We ran HSEsol on PtAg3Au3In5 (P3m1) and found that its unit cell volume (Z = 1) is 251.8 Å³.
When Ge₄SnSSe₄ (R3m, no. 160) is calculated with r2SCAN+rVV10, the unit cell volume (hexagonal axes, 30 atoms) is 699.4 Å³.
When Cu₂TiO₄ (C2/m, no. 12) is calculated with r2SCAN+U, the unit cell volume is 153.2 Å³ and the number of formula units Z is 2.
When Ta₅Zn (Cmmm, no. 65) is calculated with r2SCAN, the unit cell volume is 208.4 Å³ and the number of formula units Z is 2.
When AlTa₂O₆ (P4₂/mnm, no. 136) is calculated with r2SCAN0, the unit cell volume (Z = 2) is 189.5 Å³ and the volume per atom is 10.53 Å³.
When VPtNi (Imm2, no. 44) is calculated with MACE-MPA-0 (machine-learned potential), the unit cell volume is 79.26 Å³ and the number of formula units Z is 2.
When Sc₂CF₂ (P-3m1, no. 164) is calculated with rVV10, the unit cell volume is 63.12 Å³ and the number of formula units Z is 1.
We ran PBEsol on B2 AgLa and found that its unit cell volume (2 atoms) is 52.78 Å³.